DFT (PBEsol) predicts that the (11-20) surface of MgPbS₂ (magnesium lead sulfide) (R-3m) (slab thickness = 9.7 Å) has a surface ionization energy of 4.28 eV.
DFT (r2SCAN) predicts that the (201) surface of PbZrF₆ (lead hexafluorozirconate) (Cmme) has a surface ionization energy of 8.51 eV.
HISS predicts that Rb₂VCl₄Br₂(101) (I4/mmm) (slab thickness = 11.5 Å) has a surface ionization energy of 7.60 eV.
DFT (r2SCAN) gives the (10-11) surface of Ca4RuO6 (R-3c) (ending in Ca over O, from the bulk band edges) a surface ionization energy of 3.06 eV.
DFT (r2SCAN) predicts that the (010) surface of orthorhombic MgSiN2 (Pna21) (ending in N over MgSi, from the bulk band edges) has a surface ionization energy of 5.84 eV.
DFT (r2SCAN) predicts that the (010) surface of SrSeO3 (P21/m) (ending in O over SrSeO, from the bulk band edges) has a surface ionization energy of 6.69 eV.
r²SCAN+rVV10 gives the (110) surface of MgZn₃Te₄ (magnesium zinc telluride) (I-42m) (MgZnTe₂-terminated, with Te beneath, from the bulk band edges) a surface ionization energy of 5.49 eV.
DFT (r2SCAN) gives DyZnPO(0001) (R-3m) (Zn-terminated, with P beneath, from the bulk band edges) (remark: 4f levels left out) a surface ionization energy of 4.37 eV.
hybrid DFT (HSE06) gives the (001) surface of ZnInAlO4 (Cmcm) (ending in half a plane of In over O, from the bulk band edges) a surface ionization energy of 6.71 eV.
hybrid DFT (HSE06) gives a 2D form of Re₂SSeTe₂ an ionization energy of 5.46 eV.
hybrid DFT (HSE06) predicts that MgH₄C₄O₆(110) (C2/c) (H-terminated, with O beneath, from the bulk band edges) has a surface ionization energy of 8.19 eV.
DFT (r2SCAN) gives the (001) surface of GdAuTe₂ (gadolinium gold telluride) (C2/m) a surface ionization energy of 5.91 eV.
DFT (PBEsol) predicts that the (11-20) surface of InAl3N4 (R3m) (4.8 Å film) has a surface ionization energy of 5.08 eV.
DFT (r2SCAN) predicts that Ge₅Si₁₁(112) (Cm) (Ge₃Si₅-terminated, with Ge₂Si₆ beneath, from the bulk band edges) has a surface ionization energy of 4.90 eV.
hybrid DFT (HSE06) gives the (011) surface of La3Gd5O12 (I212121) (ending in GdO over O, from the bulk band edges) a surface ionization energy of 5.43 eV.
DFT (PBEsol) gives the (11-20) surface of CsLuTe2 (R-3m) (6.6 Å film) a surface ionization energy of 3.88 eV.